With DFT-r2SCAN, we obtain for Ag2In8Sn (space group P-1) (remark: metallic, and in good metals electrons carry most of the heat) a ratio of bulk to shear moduli (K/G) of 7.60, a longitudinal sound velocity vL of 2.60 km s⁻¹, a shear wave velocity of 0.87 km s⁻¹, an average elastic wave velocity vm of 0.99 km s⁻¹, a θD of 101 K and a minimal lattice thermal conductivity (k_min) of 0.28 W m⁻¹ K⁻¹. Calculations on tetragonal TiW8 (space group I4/mmm) with DFT-r2SCAN (remark: metallic, and in good metals electrons carry most of the heat) yield a ratio of bulk to shear moduli (K/G) of 2.03, a longitudinal sound velocity vL of 5.25 km s⁻¹, a shear wave velocity of 2.86 km s⁻¹, an average elastic wave velocity vm of 3.19 km s⁻¹, a θD of 378 K and a minimal lattice thermal conductivity (k_min) of 0.97 W m⁻¹ K⁻¹. With r²SCAN+U, we obtain for tetragonal SrCaFeO4 (space group I4mm) (remark: metallic, and in good metals electrons carry most of the heat) a ratio of bulk to shear moduli (K/G) of 1.82, a longitudinal sound velocity vL of 7.04 km s⁻¹, a shear wave velocity of 3.96 km s⁻¹, an average elastic wave velocity vm of 4.41 km s⁻¹, a θD of 565 K and a minimal lattice thermal conductivity (k_min) of 1.5 W m⁻¹ K⁻¹. Calculations on CsEuAsS3 (space group P21/c) with r²SCAN+rVV10 yield a ratio of bulk to shear moduli (K/G) of 2.09, a longitudinal sound velocity vL of 3.08 km s⁻¹, a shear wave velocity of 1.67 km s⁻¹, an average elastic wave velocity vm of 1.86 km s⁻¹, a θD of 183 K and a minimal lattice thermal conductivity (k_min) of 0.39 W m⁻¹ K⁻¹. Calculations on monoclinic Sr4Pd2In3 (space group C2/m) with DFT-r2SCAN (remark: metallic, and in good metals electrons carry most of the heat) yield a ratio of bulk to shear moduli (K/G) of 2.13, a longitudinal sound velocity vL of 3.12 km s⁻¹, a shear wave velocity of 1.68 km s⁻¹, an average elastic wave velocity vm of 1.87 km s⁻¹, a θD of 178 K and a minimal lattice thermal conductivity (k_min) of 0.37 W m⁻¹ K⁻¹. Calculations on SrCu4Ga4 (space group I4/m) with DFT-r2SCAN (remark: metallic, and in good metals electrons carry most of the heat) yield a ratio of bulk to shear moduli (K/G) of 2.41, a longitudinal sound velocity vL of 4.49 km s⁻¹, a shear wave velocity of 2.32 km s⁻¹, an average elastic wave velocity vm of 2.60 km s⁻¹, a θD of 297 K and a minimal lattice thermal conductivity (k_min) of 0.75 W m⁻¹ K⁻¹. Calculations on monoclinic La6CP2S3 (space group C2/m) with r²SCAN+rVV10 (remark: metallic, and in good metals electrons carry most of the heat) yield a ratio of bulk to shear moduli (K/G) of 1.73, a longitudinal sound velocity vL of 5.23 km s⁻¹, a shear wave velocity of 2.99 km s⁻¹, an average elastic wave velocity vm of 3.32 km s⁻¹, a θD of 336 K and a minimal lattice thermal conductivity (k_min) of 0.72 W m⁻¹ K⁻¹. Calculations on tetragonal FeNi4Cu3 (space group I4/mmm) with DFT-r2SCAN (remark: metallic, and in good metals electrons carry most of the heat) yield a ratio of bulk to shear moduli (K/G) of 2.53, a longitudinal sound velocity vL of 5.69 km s⁻¹, a shear wave velocity of 2.89 km s⁻¹, an average elastic wave velocity vm of 3.24 km s⁻¹, a θD of 434 K and a minimal lattice thermal conductivity (k_min) of 1.3 W m⁻¹ K⁻¹. Calculations on tetragonal Zr3Si (space group P42/n) with DFT-r2SCAN (remark: metallic, and in good metals electrons carry most of the heat) yield a ratio of bulk to shear moduli (K/G) of 1.99, a longitudinal sound velocity vL of 5.67 km s⁻¹, a shear wave velocity of 3.11 km s⁻¹, an average elastic wave velocity vm of 3.47 km s⁻¹, a θD of 376 K and a minimal lattice thermal conductivity (k_min) of 0.88 W m⁻¹ K⁻¹. Calculations on Nb2W3 (space group I4/mmm) with DFT-r2SCAN (remark: metallic, and in good metals electrons carry most of the heat) yield a ratio of bulk to shear moduli (K/G) of 2.59, a longitudinal sound velocity vL of 5.14 km s⁻¹, a shear wave velocity of 2.60 km s⁻¹, an average elastic wave velocity vm of 2.91 km s⁻¹, a θD of 340 K and a minimal lattice thermal conductivity (k_min) of 0.88 W m⁻¹ K⁻¹. With r²SCAN+rVV10, we obtain for monoclinic SnN2F2 (space group Cm) a ratio of bulk to shear moduli (K/G) of 2.55, a longitudinal sound velocity vL of 2.33 km s⁻¹, a shear wave velocity of 1.18 km s⁻¹, an average elastic wave velocity vm of 1.33 km s⁻¹, a θD of 148 K and a minimal lattice thermal conductivity (k_min) of 0.37 W m⁻¹ K⁻¹. Calculations on monoclinic Cu2InS3 (space group Cc) with DFT-r2SCAN (remark: metallic, and in good metals electrons carry most of the heat) yield a ratio of bulk to shear moduli (K/G) of 3.12, a longitudinal sound velocity vL of 4.86 km s⁻¹, a shear wave velocity of 2.30 km s⁻¹, an average elastic wave velocity vm of 2.59 km s⁻¹, a θD of 285 K and a minimal lattice thermal conductivity (k_min) of 0.72 W m⁻¹ K⁻¹. Calculations on orthorhombic EuAuIn4 (space group Cmcm) with DFT-r2SCAN (remark: metallic, and in good metals electrons carry most of the heat) yield a ratio of bulk to shear moduli (K/G) of 2.34, a longitudinal sound velocity vL of 3.13 km s⁻¹, a shear wave velocity of 1.63 km s⁻¹, an average elastic wave velocity vm of 1.83 km s⁻¹, a θD of 186 K and a minimal lattice thermal conductivity (k_min) of 0.42 W m⁻¹ K⁻¹. With DFT-r2SCAN, we obtain for rhombohedral CaLa2SnO6 (space group R-3) a ratio of bulk to shear moduli (K/G) of 1.99, a longitudinal sound velocity vL of 5.51 km s⁻¹, a shear wave velocity of 3.02 km s⁻¹, an average elastic wave velocity vm of 3.37 km s⁻¹, a θD of 412 K and a minimal lattice thermal conductivity (k_min) of 1.1 W m⁻¹ K⁻¹. Calculations on monoclinic In2S3 (space group Cc) with r²SCAN+rVV10 yield a ratio of bulk to shear moduli (K/G) of 1.99, a longitudinal sound velocity vL of 3.41 km s⁻¹, a shear wave velocity of 1.87 km s⁻¹, an average elastic wave velocity vm of 2.09 km s⁻¹, a θD of 210 K and a minimal lattice thermal conductivity (k_min) of 0.45 W m⁻¹ K⁻¹. With r²SCAN+rVV10, we obtain for C4HN5 (space group P21/c) a ratio of bulk to shear moduli (K/G) of 1.96, a longitudinal sound velocity vL of 4.13 km s⁻¹, a shear wave velocity of 2.28 km s⁻¹, an average elastic wave velocity vm of 2.54 km s⁻¹, a θD of 330 K and a minimal lattice thermal conductivity (k_min) of 0.92 W m⁻¹ K⁻¹.